Simulation summary

[r²SCAN+rVV10] Zr(Te0.7405Se0.2595)2 (space group P-3m1, trigonal), substitutionally disordered alloy: mean nearest neighbour distances (Zr–Te) = 2.91 Å, mean nearest neighbour distances (Zr–Se) = 2.69 Å